Task: estimate the r²SCAN+D3(BJ)-ATM result for 1T-HfS$_{2}$.
Answer: unit cell volume (Z = 1) 67.67 Å³